First-principles data

Crystal & Space group & Functional & Remark & Result \\
\hline
vaterite-type YBO$_3$ & C2/c & hybrid DFT (HSE06) & - & magnetic moment per formula unit 0.00 μB \\
TiCoNiAl & P4mm & DFT (PBE) & another spin order may be lower & net moment 0.81 μB/formula unit \\
HfCoSi & F$\bar{4}$3m & DFT (PBEsol) & another spin order may be lower & net magnetic moment 0.77 μB/formula unit \\
KAg$_2$(SeO$_3$)$_2$ & P$\bar{1}$ & DFT (r2SCAN) & - & total magnetic moment 0.00 μB per formula unit \\
BaCaS$_2$ & Fd$\bar{3}$m & DFT (r2SCAN) & - & magnetic moment 0.00 μB per formula unit \\
CoFeSe$_4$ & P2$_1$/c & r²SCAN+rVV10 & - & total spin moment 0.99 μB/formula unit \\
Th$_3$PaO$_8$ & R$\bar{3}$m & hybrid DFT (HSE06) & - & net magnetic moment 0.00 μB per formula unit \\
Gd$_2$Co$_{17}$ & R$\bar{3}$m & DFT (r2SCAN) & - & total magnetic moment per formula unit 14.27 μB \\